| Crystal | Space group | Case | Method | Remark | Result |
|---|---|---|---|---|---|
| tetragonal CaP₂Si | P4₁2₁2 | temp. 600 K | r²SCAN | - | frequency ω at which the normalized cumulative κL of 100 nm grains reaches 50% 63 cm-1; frequency ω at which the normalized cumulative κL of 100 nm grains reaches 90% 229 cm-1 |
| B-tantala | - | neutral O vacancy defect (Vac(O)), Wyckoff site 8f, x = 0.11, y = 0.45, z = 0.98, O-rich chemical potential | r²SCAN | - | unrelaxed defect formation energy 6.88 eV; variation of the total magnetic moment 0.0 μ_B |
| monoclinic bismuth dioxide | C2/c | - | r2SCAN + SOC | - | Seebeck coefficient S of the undoped material in its most conductive direction at 900 K -612 uV/K; intrinsic Seebeck coefficient along the second most conductive axis at 900 K -727 uV/K; S (undoped, third-best conducting axis, 900 K) -625 uV/K |
| Rb2PtAs2 | Cmcm | - | r2SCAN+rVV10 | - | √⟨u_a²⟩ of Rb at 298 K 0.160 angstrom; √⟨u_b²⟩ of Rb at 298 K 0.160 angstrom; r.m.s. amplitude of thermal vibration of Rb along the c-axis at T = 298 K 0.159 angstrom; √⟨u_a²⟩ of Pt at 298 K 0.185 angstrom; √⟨u_b²⟩ of Pt at 298 K 0.117 angstrom; r.m.s. amplitude of thermal vibration of Pt along the c-axis at T = 298 K 0.114 angstrom |
| alpha-aluminum oxide | - | N-vacancy pair (N(O)–Vac(Al)) | r²SCAN | N_O–v_Al can rearrange into a lower defect | acceptor ionization energy (0/−) 1.75 eV; ε(−/3−) − Ev 2.15 eV |
| tetragonal La₂Pt₄SbSn₃ | P4̄m2 | - | r²SCAN | - | mean net atomic charge of La from Bader analysis 1.65 e; mean net atomic charge of Pt from Bader analysis -1.28 e; mean net atomic charge of Sn from Bader analysis 0.51 e; mean net atomic charge of Sb from Bader analysis 0.30 e |
| rhombohedral FLuTe | R3̄m | - | PET-MAD-S 1.6 (machine-learned potential) | - | E_f -2.8 eV per atom |
| Au3Ge2Sb2 | C2/m | - | r²SCAN | - | mean Bader atomic volume of gold 23.6 Å³; mean Bader atomic volume of germanium 17.8 Å³; mean Bader atomic volume of antimony 26.5 Å³ |
| tetragonal AsBiCa₂Rb₂ | P4mm | - | r2SCAN+rVV10 | - | energy above the convex hull 14 meV per atom; cohesion energy 2.90 eV per atom; density ρ 3.88 g/cm³; formation energy with SOC -0.940 eV per atom |
| orthorhombic CuPtRhZr | Pmmm | - | r²SCAN | - | C11 304 GPa; C12 156 GPa; C13 171 GPa; C22 284 GPa; C23 153 GPa; C33 293 GPa |
| monoclinic F₈Rb₂Rh | C2/m | - | r²SCAN | - | DOS effective mass md* of the conduction band 41 m_e; effective conduction band density of states (300 K) 6.5e+21 per cm³; spacing of the two lowest conduction bands in the spin channel of the CBM 0.00 eV; effective hole mass for density of states calculations 24 m_e; energy offset ΔE to the next same-spin valence band 0.20 eV |
| monoclinic O₈P₂VZr | C2/m | - | r2SCAN+U and HSE06 | - | high-frequency relative permittivity 3.29; vibrational part of the static dielectric constant 6.11; refractive index n 1.81; birefringence 0.119; sub-bandgap reflectance 0.084; αe 14.8 Å³ per formula unit |